r2SCAN+U predicts that trigonal SnMnF₆ (P312) has an electron effective mass in the ab plane of 0.62 mₑ and an electron effective mass along c of 0.58 mₑ. r2SCAN meta-GGA gives monoclinic Ce₂Cs₂O₅ (C2/m) a m_e* along b of 11 mₑ. r2SCAN+U predicts that trigonal TaFe₃Ra₃Si₂O₁₄ (P321) has an electron effective mass in the ab plane of 18 mₑ and an electron effective mass along c of 8.2 mₑ. r2SCAN+U gives Sr3AcFe2O8 (Amm2) a m_e* along b of 1.6 mₑ, an electron effective mass along a of 8.8 mₑ and an electron effective mass along c of 20 mₑ. r2SCAN meta-GGA predicts that tetragonal La₈O₈Te₃Se (P4/mmm) has an electron effective mass in the ab plane of 0.70 mₑ. r2SCAN meta-GGA gives monoclinic Cr₂Na₂AsSe₆ (C2/m) an electron effective mass along a of 1.5 mₑ, a m_e* along b of 1.9 mₑ and an effective mass of electrons along the ab-plane normal of 2.2 mₑ. r2SCAN+U gives triclinic V₂O₃F₂ (P-1) a m_e* (4° from [1−10]) of 1.5 mₑ, a m_e* at 16° from the ab-plane normal of 6.4 mₑ and a m_e* (16° from [11−1]) of 8.6 mₑ. r2SCAN+U predicts that trigonal AlMnLiF₆ (P-31c) has an electron effective mass in the ab plane of 0.60 mₑ and an electron effective mass along c of 0.65 mₑ. r2SCAN meta-GGA gives monoclinic Y₂NdLi₃Se₆ (C2/m) a m_e* along b of 0.43 mₑ, an electron effective mass along a of 0.43 mₑ and an effective mass of electrons along the ab-plane normal of 0.54 mₑ. r2SCAN+U gives monoclinic Fe₂O₃H₃Cl (C2/m) a m_e* (14° from [10−1]) of 0.43 mₑ, a m_e* along b of 0.46 mₑ and a m_e* (17° from [101]) of 0.51 mₑ. r2SCAN+U gives monoclinic WMnYRbO₆ (P2₁) a m_e* along b of 3.7 mₑ, a conduction-band effective mass at 4° from the a axis of 7.8 mₑ and a m_e* at 4° from the ab-plane normal of 42 mₑ. r2SCAN+rVV10 predicts that monoclinic C₁₄H₁₆Ag₂F₆N₆O₈S₂ (C2/m) has a m_e* along b of 1.6 mₑ and a m_e* at 4° from the ab-plane normal of 25 mₑ. r2SCAN+U predicts that SrLaNiRuO6 (Pc) has an electron effective mass in a direction tilted 5 degrees from the c axis of 3.6 mₑ and a m_e* (5° from a*) of 3.9 mₑ. r2SCAN meta-GGA gives monoclinic CdLi₄Ge₂S₇ (Cc) a m_e* (19° from a*) of 0.62 mₑ, a m_e* along b of 0.75 mₑ and an electron effective mass in a direction tilted 19 degrees from the c axis of 0.94 mₑ. r2SCAN meta-GGA predicts that YAgS2 (P-421m) has an electron effective mass in the ab plane of 0.62 mₑ and an electron effective mass along c of 0.40 mₑ. r2SCAN+U predicts that triclinic V₅Li₆O₁₂ (P1) has a m_e* (8° from [11−1]) of 1.0 mₑ, a m_e* (4° from [1−10]) of 3.6 mₑ and a m_e* (28° from [110]) of 19 mₑ.